PBEsol run on Ba2SO (P4/mmm, #123) finished: calculated density = 4.970 g/cm3, mean nearest-neighbour distance = 2.997 Å, average distance d_avg from S to the 6 nearest atoms = 2.998 Å, average distance d_avg from O to the 6 nearest atoms = 2.998 Å
PBEsol run on Li-Cu-Zn compound LiCu2Zn (Fm-3m, #225) finished: calculated density = 6.91 g/cm3, density of states at the Fermi energy = 0.29 per eV per atom
r²SCAN run on NaSnAs (sodium tin arsenide) (P63mc, #186) finished: calculated density = 4.33 g/cm3, atomisation energy per atom = 2.80 eV per atom
r²SCAN run on La(CN2)Br (P21/m) finished: calculated density = 5.04 g/cm3, ΔE vs. competing phases = -33 meV/atom, atomisation energy per atom = 5.81 eV per atom